Calculated properties

tetragonal K₅YO₄ (No. 121) by DFT (r2SCAN) => net magnetic moment 0.00 μB/formula unit
tetragonal Sr₂Cu₂CoO₂Se₂ (No. 139) by hybrid DFT (HSE06) (remark: other calculations of this phase find no net moment) => total magnetic moment 2.68 μB/formula unit
orthorhombic Fe₈Zn₂C (No. 65) by DFT (r2SCAN) => total spin moment 19.62 μB/formula unit
monoclinic Li₂TiS₃ (No. 15) by DFT (r2SCAN) => magnetic moment per formula unit 0.00 μB
orthorhombic CoTi₂Ta₂NbO₁₂ (No. 35) by DFT (r2SCAN) => net magnetic moment 0.00 μB per formula unit
orthorhombic Mn₄Co₄BP₃ (No. 31) by DFT (r2SCAN) => magnetic moment 14.2 μB/formula unit
monoclinic CaMg₁₅W₈O₄₀ (No. 8) by r2SCANh => total spin moment per formula unit 0.00 μB
trigonal Bi₃SbTe₂ (No. 156) by r2SCAN+rVV10 => total magnetic moment 0.00 μB/formula unit
tetragonal LaMnC₂ (No. 76) by optPBE-vdW (remark: another spin order may be lower) => net moment 2.07 μB per formula unit
hexagonal Zr₂Al₃C₄ (No. 187) by DFT (r2SCAN) => total spin moment per formula unit 0.00 μB
tetragonal LaSn₂ (No. 141) by DFT-PBE => net moment 0.00 μB per formula unit
RbSrMnO3 (Cmce) by PBE+U (remark: another spin order may be lower) => net magnetic moment 4.00 μB per formula unit
hexagonal TiNbN₂ (No. 194) by DFT (r2SCAN) (remark: the magnetic order is undecided) => magnetic moment per formula unit 0.00 μB
cubic SrCoO₃ by DFT (r2SCAN) => net moment per formula unit 3.02 μB
orthorhombic Sc₇Pt₂Te₂ (No. 44) by r2SCAN+rVV10 (remark: the magnetic order is undecided) => total spin moment per formula unit 0.67 μB
rhombohedral NaCa₂IO₆ (No. 148) by DFT (r2SCAN) => magnetic moment 0.00 μB per formula unit
tetragonal LiAgInF₆ (No. 102) by DFT (r2SCAN) => net moment per formula unit 0.00 μB
orthorhombic Rb₂SnAs₂ (No. 72) by HSEsol => net magnetic moment 0.00 μB/formula unit
HfCrB4 (Cmmm) by DFT-PBE => net moment per formula unit 0.00 μB
trigonal MnCrTiO₇ (No. 147) by r2SCAN+U+rVV10 (remark: the magnetic order is undecided) => magnetic moment per formula unit 3.0 μB
tetragonal Cu₂FeCl₄ (No. 121) by DFT-PBEsol => net magnetic moment 0.00 μB per formula unit
triclinic KCa₃CeV₃O₁₃ (No. 2) by r2SCAN+U => magnetic moment 0.00 μB per formula unit
Pb2CoNpO8 (Cmmm) by DFT (r2SCAN) => magnetic moment per formula unit 0.00 μB
FePd3 (I4/mmm) by DFT (r2SCAN) => magnetic moment 4.39 μB per formula unit